compound	space group	case	method	result
orthorhombic CaLa5Au6	#71	-	DFT-PBEsol	lowest optical phonon at the zone centre (negative if imaginary) 19.31 cm⁻¹
orthorhombic In4NPAs2	#38	-	PET-MAD-S 1.6 (machine-learned potential)	lowest optical phonon at the zone centre (negative if imaginary) 47.74 cm⁻¹
Al4N3P	P3m1	-	DFT-PBEsol	lowest optical phonon at the zone centre (negative if imaginary) 98.78 cm⁻¹
trigonal ordered In0.25Al0.75P0.5Sb0.5	#156	-	PET-OMat-S (machine-learned potential)	lowest optical phonon at the zone centre (negative if imaginary) 39.53 cm⁻¹
tetragonal Cs2TiBr5I	#107	+0.5% equibiaxial strain in (110)	DFT (r2SCAN)	lowest optical phonon at the zone centre (negative if imaginary) 28.81 cm⁻¹; mean electronic relative permittivity 3.713; long-wavelength refractive index (mean over directions) 1.927
tetragonal Ta2Pt	#140	-	EAM (force field)	lowest optical phonon at the zone centre (negative if imaginary) 51.55 cm⁻¹
monoclinic Pb2Sb2O7	#12	-	SevenNet-0 (machine-learned potential)	lowest optical phonon at the zone centre (negative if imaginary) 54.73 cm⁻¹
rhombohedral Rb3YBr6	#148	-	DFT (LDA)	lowest optical phonon at the zone centre (negative if imaginary) 37.97 cm⁻¹